DFT results

We ran r2SCAN+rVV10 on Bi2ZnTiO6 (Cm) and found that its energy above the ground-state hull is 41 meV atom⁻¹, its E_coh per atom is 4.89 eV atom⁻¹, its calculated density is 7.69 g/cc and its formation energy with SOC is -1.927 eV atom⁻¹.

We ran r2SCAN on TiNbAlC (P-3m1) and found that its imaginary part of the interband dielectric function at 3 eV is 15 and its imaginary part of the interband dielectric function at 5 eV is 14.

We ran r2SCAN on K6O (P-3m1) and found that its calculated bandgap is 0.0 eV.

We ran r2SCAN on MgCa5S6 (C2/m) and found that its hole Fröhlich coupling constant is 2.15, its h⁺ polaron binding energy is 94 meV, its polaron-renormalized hole effective mass is 1.4 m0 and its mean polar LO phonon energy is 42 meV.

We ran HSE06 on F on O's site in CaSc2O4 (Fd-3m) (remark: further charges may be stable) and found that its E(+1/0) - E_VBM is 5.52 eV and its donor ionization energy (+1/0) is 0.05 eV.

We ran r2SCAN with HSE06 band edges on a substitutional Ti impurity at the Ta site (TiTa) in Ta2O5 (Cm) (Wyckoff position 2a at (0.48, 0, 0.45), chemical potentials most favourable to the defect) and found that its defect formation energy with EF halfway between the VBM and CBM is 0.31 eV.

When Al2Si7C7N2 (P3m1) is calculated with HSE06 with spin-orbit coupling where it matters, at 300 K, the m*_DOS,e (HSE06) is 1.12 m0.

When a substitutional P impurity at the Se site (PSe) in YSeF (P63/mmc) (1 out of 8) is calculated with HSE06, the calculated E_gap (HOMO-LUMO) is 0.000 eV.

We ran DD-r2SCANH+SOC on Zn4HgTe5 (R3m) (at a pressure of 1 GPa) and found that its calculated lowest direct bandgap is 1.226 eV.

When a substitutional N impurity at the S site (NS) in SnCdAg2Se3S (Cm) (at the defect's most favorable μ limit) is calculated with r2SCAN+rVV10 with HSE06 band edges (remark: further charges may be stable), the defect formation energy with EF halfway between the VBM and CBM is 3.59 eV.

When NbNaS6 (Cc) is calculated with r2SCAN, the Fröhlich α (electrons) is 3.06, the Eb (electron polaron) is 65 meV, the polaron effective mass m*p (electron) is 6.8 m0, the hole Fröhlich coupling constant is 2.58, the h⁺ polaron binding energy is 55 meV and the polaron-renormalized hole effective mass is 4.5 m0.

We ran r2SCAN on Rh7Sc3As4 (C2/m) and found that its unscreened intraband plasma energy is 2.68 eV, its minimum unscreened plasma energy over polarizations is 2.00 eV, its lowest plasmon energy is 17.32 eV, its fraction of incident sunlight absorbed by an opaque specimen is 45 %, its daylight transmission at 10 nm thickness is 21 % and its spectral width of the indefinite-permittivity range is 0.00 eV.

We ran r2SCAN on PtO (P42/mmc) and found that its Fermi-level DOS projected onto Pt 5d orbitals (per eV per Pt atom) is 0.19 and its Fermi-level DOS projected onto O 2p orbitals (per eV per O atom) is 0.024.

We ran r2SCAN on GaInO3 (R-3) (evaluated at temperature T = 300 K) and found that its phonon frequency below which 50% of the heat is carried is 65 1/cm and its phonon frequency below which 90% of the heat is carried is 185 1/cm.

We ran rev-vdW-DF2 on ZrMo3S6Te2 (P3m1) and found that its density of states within about 0.4 eV of the Fermi energy is 0.227 states/eV per atom.

We ran r2SCAN+rVV10 with HSE06 band edges on Pn-3m SiC2N4(110) on I-42d CuGaSe2(110) and found that its valence band discontinuity ΔEv (positive if higher in the film) is -3.04 eV and its conduction band discontinuity ΔEc (positive if higher in the film) is 1.16 eV.

When FeCl2·2H2O (C2/m) is calculated with r2SCAN+U+rVV10, the energy above the ground-state hull is 0.0 meV atom⁻¹ and the calculated density is 2.48 g/cc. In experiments on it, the density is 2.39 g/cm³ (monoclinic, 298 K).

We ran r2SCAN on NiLaO3 (Pnma) and found that its total magnetic moment per atom is 0.2 Bohr magnetons per atom.

When the tetragonal Ba2PbO4 (001)/rhombohedral KNdTe2 (10-14) heterojunction is calculated with r2SCAN+rVV10 with HSE06 band edges (remark: 4f levels left out), the valence band discontinuity ΔEv (positive if higher in the film) is -2.77 eV and the conduction band discontinuity ΔEc (positive if higher in the film) is -1.95 eV.

We ran r2SCAN + SOC on hole carriers in stannite-type HgCu2GeS4 (remark: The undoped crystal's own electrons and holes change the coefficient by 10 μV/K or more up to 10¹⁹ per cm³ at 600 K and up to 10²⁰ at 900 K, and the second set's often at heavier doping and lower temperature too. Those values, of which some even have their sign reversed, hang on the gap, and on giving electrons and holes the same relaxation time. r2SCAN usually makes a gap too narrow. HSE06 gives these bands a gap of 1.09 eV) and found that its absolute Seebeck coefficient S(T = 600 K) at doping level N = 1e+18 cm⁻³ is -90 μV/K, its absolute Seebeck coefficient S(T = 600 K) at doping level N = 1e+19 cm⁻³ is 408 μV/K, its absolute Seebeck coefficient S(T = 600 K) at doping level N = 1e+20 cm⁻³ is 302 μV/K and its absolute Seebeck coefficient S(T = 600 K) at doping level N = 1e+21 cm⁻³ is 134 μV/K.

When electrons as charge carriers in OsZrSi (Pnma) is calculated with r2SCAN + SOC (remark: The undoped crystal's own electrons and holes change the coefficient by 10 μV/K or more up to 10²¹ per cm³ at 300 K, up to 10²¹ at 600 K and up to 10²¹ at 900 K, and the second set's often at heavier doping and lower temperature too. Those values, of which some even have their sign reversed, hang on the overlap, and on giving electrons and holes the same relaxation time. HSE06 gives these bands a gap of 0.02 eV), the absolute Seebeck coefficient S(T = 600 K) at doping level N = 1e+18 cm⁻³ is -10 μV/K, the absolute Seebeck coefficient S(T = 600 K) at doping level N = 1e+19 cm⁻³ is -11 μV/K, the absolute Seebeck coefficient S(T = 600 K) at doping level N = 1e+20 cm⁻³ is -23 μV/K and the absolute Seebeck coefficient S(T = 600 K) at doping level N = 1e+21 cm⁻³ is -92 μV/K.

When Mn2PbBr6 (C2/m) is calculated with r2SCAN+U+rVV10, the Vzz(Pb) is -7.74 ×10²¹ V/m², the lead electric field gradient (EFG) asymmetry parameter is 0.99, the Vzz(Mn) is 0.92 ×10²¹ V/m², the manganese electric field gradient (EFG) asymmetry parameter is 0.79, the Mn quadrupolar coupling constant CQ (absolute value) is 7.35 MHz and the highest zero-field quadrupole resonance frequency of the Mn nuclei is 2.01 MHz.

We ran r2SCAN on MgRu2Al10 (Cmcm) and found that its worst-axis resistivity scaling figure of merit ρ0 × λ is 46.8 ×10⁻¹⁶ Ω m².

We ran r2SCAN on Be3Al2Si6O18 (P6/mcc) (at 600 K) and found that its cubic anharmonic force as a percentage of the harmonic force at classical thermal displacements is 17, its percent of heat-carrying phonon scattering due to four-phonon processes is 10 and its percentage of lattice thermal conductivity from wave-like tunnelling is 18.